formula & space group & system & functional & computed band gap [eV] \\
\hline
PtBr2ClI & C2/m & - & HISS+SOC & 1.26 \\
LiIn5Cl6 & C2/m & - & HSE06 & 1.08 \\
TaNbWRu3 & Pm & - & HSE06 & 0.00 \\
Zn2MnO3 & Pmc2_1 & - & HSE06 & 2.08 \\
Mg4CdZnSe6 & P2/m & - & HSE06 & 1.53 \\
ordered MgSiAs1.5P0.5 & C2 & - & HSE06 & 1.83 \\
BeInAlS4 & I-4 & - & HSE06 & 3.43 \\
ordered Mg0.25Zn0.75Se0.75Te0.25(11-20) surface & R3m & 8.2 Å film & HISS+SOC & 3.04 \\